First-principles data

Calculations on Ag₄CuIn₃ (space group P3m1, no. 156) (+1.6% biaxial strain in the (11-20) plane) with r2SCAN meta-GGA yield a strain normal to the (11-20) plane of -1.624 %. With r2SCAN meta-GGA, we obtain for corundum-type In₂O₃ (-1.5% biaxial strain in the (11-20) plane) a strain normal to the (11-20) plane of 1.381 %.